DFT results

At the DFT (PBEsol) level, ScGa2B3N6 in Cm shows a unit cell volume (Z = 2) of 212.8 Å³ and a volume per atom of 8.868 Å³.